Simulation summary

At the DFT-r2SCAN level, AlB2P3 in P3m1 (at 4 GPa) shows an average volume per atom of 14.0 A^3/atom.